First-principles data

With r2SCAN+rVV10, we obtain for α-BaZn2As2 a unit cell volume of 455.8 Å³, a number of formula units Z of 4 and a volume per atom of 22.79 Å³.

Calculations on KBiZr2O6 in I-42m, No. 121 with r2SCAN+rVV10 yield a unit cell volume of 272.7 Å³ and a number of formula units Z of 2.

Calculations on RuIr in P-6m2, No. 187 with vdW-DF-cx yield a unit cell volume (2 atoms) of 27.61 Å³.

Calculations on half-Heusler MnPtSn in F-43m with DFT-PBE yield a unit cell volume of 245.7 Å³, a number of formula units Z of 4 and a volume per atom of 20.47 Å³.

Calculations on zinc-blende BP in F-43m with GFN1-xTB (tight binding) yield a unit cell volume of 95.75 Å³ and a number of atoms in the cell of 8.

With DFT-r2SCAN, we obtain for Sc2ZnAl3 in P63/mmc, No. 194 a unit cell volume of 211.1 Å³ and a number of atoms in the cell of 12.

With PET-MAD-S 1.6 (machine-learned potential), we obtain for MgCd3S3Se in P3m1, No. 156 a unit cell volume of 204.1 Å³ and a number of formula units Z of 1.

With DFT-r2SCAN, we obtain for ternary skutterudite Ge3Ir2S3 in R-3 a unit cell volume (hexagonal axes) of 1737 Å³, a number of atoms in the cell of 96 and a volume per atom of 18.09 Å³.

With MACE-MPA-0 (machine-learned potential), we obtain for In6N5P in Cm, No. 8 a unit cell volume of 420.4 Å³ and a number of atoms in the cell of 24.

Calculations on VPd in P4/mmm, No. 123 with DFT (LDA) yield a unit cell volume of 26.51 Å³, a number of atoms in the cell of 2 and a volume per atom of 13.25 Å³.

Calculations on ScHf3N in Pm-3m with DFT-r2SCAN yield a unit cell volume of 91.80 Å³ and a number of atoms in the cell of 5.

With DFT-r2SCAN, we obtain for NiSi (nickel monosilicide) in Pmmn, No. 59 a unit cell volume (4 atoms) of 45.33 Å³.